r2SCAN+U predicts that CoCrF6 (P-1) has a bulk modulus B0 of 44 GPa.
DFT (PBEsol) predicts that the (11-20) C2Hf3 surface (R-3m) (8.2 Å thick layer) has a calculated energy band gap of 0.0 eV.